Sr(0001)/SiO$_{2}$(101) (I$\bar{4}$2d) junction, lattice match 2 by r2SCAN+rVV10 => shortest film–substrate distance 2.34 angstrom
NiTe$_{2}$(0001)/AlGaAs$_{2}$(112) [zincblende (110)] junction by r2SCAN+rVV10 => shortest film–substrate distance 2.71 angstrom, interfacial dipole 0.02 eV
cubic C(100)/Cu$_{2}$ZnSnS$_{4}$(001) junction by r2SCAN+rVV10 => shortest film–substrate distance 1.78 angstrom
P6/mmm ScB2(10-11) on P63mc BeO(11-20) by r2SCAN+rVV10 => shortest film–substrate distance 2.11 angstrom, interfacial dipole 0.136 eV